Calculated properties

crystal & symmetry & theory & Re ε$_r$ at 633 nm wavelength & imaginary part of the dielectric constant at a wavelength of 633 nm \\
\hline
Pd2P & Pnma & r2SCAN & -3.2 & 20 \\
La2AgAu4Si3 & P-4m2 & r2SCAN & 5.2 & 19 \\
tetragonal Cr1 Pd2 Pt1 & P4/mmm & r2SCAN & -11 & 14 \\
ErAu2In & Fm-3m & r2SCAN & -20 & 11 \\
orthorhombic Co1 Sc1 Si2 & Immm & r2SCAN & 5.4 & 15 \\
tetragonal P2 Pd2 Sr1 & I4/mmm & r2SCAN & 2.2 & 13 \\
tetragonal Ag1 Cs2 F4 & I4/mmm & r2SCAN & 1.7 & 0.07 \\
tetragonal Al4 Cu3 Ni1 Y2 & P$\bar{4}$m2 & r2SCAN & -8.2 & 8.4 \\
LaHfRh2 & P4/mmm & r2SCAN & -4.2 & 18 \\
orthorhombic Ba1 Te3 Ti1 & C222$_1$ & r²SCAN+rVV10 & 7.3 & 9.0 \\
trigonal Ag2 Au1 Pt3 & P$\bar{3}$m1 & r2SCAN & -9.0 & 16 \\
cubic Au1 Nb6 Pd1 & Pm$\bar{3}$ & r2SCAN & -6.2 & 33 \\
monoclinic Au6 Sc1 Y2 & C2/m & r2SCAN & -0.44 & 16 \\
SrAgAlGe2 & I-4m2 & r2SCAN & 4.8 & 18 \\
orthorhombic In4 Pd1 Sr1 & Cmcm & r2SCAN & -16 & 19 \\
orthorhombic Nb1 Ru6 Ta5 & Immm & r2SCAN & 10 & 30 \\
monoclinic Ag5 At1 F4 & C2/m & r2SCAN & 6.6 & 1.8 \\
PdAuGa3 & Immm & r2SCAN & -16 & 26 \\
rhombohedral Ag4 Bi3 Ge1 Te8 & R$\bar{3}$m & r²SCAN+rVV10 & 23 & 62 \\
orthorhombic Pt8 Si1 Ti2 & Immm & r2SCAN & 11 & 31 \\
1T-VS$_2$ & - & r²SCAN+rVV10 & 6.2 & 14 \\
monoclinic Ba3 Cu1 Pd1 & P2$_1$/m & r2SCAN & -3.6 & 11 \\
trigonal Al2 Eu1 Ge2 & P$\bar{3}$m1 & r2SCAN & 13 & 11 \\
tetragonal Au1 Ba2 Pt4 Sn3 & P$\bar{4}$m2 & r2SCAN & -4.8 & 15 \\
tetragonal Cu4 Ni5 & I4/mmm & r2SCAN & -11 & 17 \\
UCo5 & R-3m & r2SCAN & -1.4 & 29 \\
hexagonal Li2 Pt1 Si3 & P6$_3$/mmc & r2SCAN & 13 & 28 \\
orthorhombic La4 Ni3 Pd1 & Pmm2 & r2SCAN & -2.0 & 21 \\
tetragonal Ir9 Ta2 Ti1 & P4/mmm & r2SCAN & 28 & 29 \\
YScZr2 & Amm2 & r2SCAN & 3.0 & 31 \\
tetragonal Ga5 Pt1 Rh4 & P4/mmm & r2SCAN & 0.67 & 12 \\
rhombohedral Ga2 Ir3 S2 & R$\bar{3}$m & r2SCAN & 2.2 & 25 \\